Calculated properties

carobbiite (potassium fluoride) | DFT-r2SCAN | unit cell volume (Z = 4): 150.2 Å³
Ga2Ru3Zr (No. 123) | DFT-r2SCAN | cell volume: 88.74 Å³ | number of formula units Z: 1
Cs4TeHI (No. 107) | DFT-r2SCAN | unit-cell volume (Z = 2): 671.5 Å³ | volume per atom: 47.96 Å³
NaCs2SbBr6 (No. 225) | BEEF-vdW | unit-cell volume: 1571 Å³ | number of atoms in the cell: 40
BiSbTe3 (No. 11) | DFT (LDA) | conventional cell volume: 323.7 Å³ | number of atoms in the cell: 10
Sc3GaCdZnO8 (No. 160) | DFT-r2SCAN | unit cell volume (hexagonal axes): 506.5 Å³ | number of formula units Z: 3 | volume per atom: 12.06 Å³
TiCrF8 (No. 2) | r²SCAN+U+rVV10 | unit cell volume: 248.0 Å³ | number of formula units Z: 2 | volume per atom: 12.40 Å³
Ni4Co9Ca6Sb (No. 140) | DFT-r2SCAN | volume of the conventional unit cell (80 atoms): 1452 Å³
RbTlUCl6 (P-31c) | r²SCAN+U | cell volume (18 atoms): 670.7 Å³
ZrGe3 (No. 63) | r²SCAN+rVV10 | volume of the conventional unit cell: 290.9 Å³ | number of formula units Z: 4
C18H10Cl2O2Te2 (No. 14) | r²SCAN+D4 | volume of the conventional unit cell: 834.3 Å³ | number of formula units Z: 2
GaIr2B (No. 63) | DFT-r2SCAN | cell volume V (Z = 4): 198.1 Å³
NaCl-type thallium bromide | vdW-DF-cx | cell volume: 286.3 Å³ | number of formula units Z: 4
Mn3O4 (manganese(II,III) oxide) (No. 65) | r²SCAN+U | cell volume V (Z = 2): 163.4 Å³
Co5Se8 (F-43m) | SevenNet-l3i5 (machine-learned potential) | unit-cell volume (Z = 4): 964.0 Å³ | volume per atom: 18.54 Å³
AuAgBa2As2 (No. 187) | SevenNet-0 (machine-learned potential) | unit cell volume (6 atoms): 171.1 Å³
AuAgH2F8 (No. 12) | r²SCAN+rVV10 | volume of the conventional unit cell (24 atoms): 295.0 Å³
BaAu2SiSe4 (I222) | DFT-HSE06 | cell volume (Z = 2): 450.6 Å³
CrCu3I4Br2 (No. 1) | r²SCAN+rVV10 | conventional cell volume: 273.9 Å³ | number of atoms in the cell: 10
BaHfAs2 (P63/mmc) | DFT (LDA) | conventional cell volume (8 atoms): 197.7 Å³
La2AuSb4 (P-4m2) | DFT-r2SCAN | volume of the conventional unit cell (7 atoms): 205.1 Å³
MoN2 (molybdenum dinitride) (No. 187) | r²SCANh | unit cell volume (Z = 1): 28.05 Å³
In2GdRbI6 (No. 146) | DFT-PBEsol | cell volume (hexagonal axes): 1370 Å³ | number of formula units Z: 3
GaInSc2Sr2 (No. 74) | DFT-r2SCAN | unit cell volume: 734.4 Å³ | number of formula units Z: 4 | volume per atom: 30.60 Å³